Computed values

| formula | space group | functional | volume of the conventional unit cell [Å³] | number of atoms in the cell |
|---|---|---|---|---|
| SbB<sub>3</sub>N<sub>4</sub> | C2/m, No. 12 | LDA | 337.9 | 32 |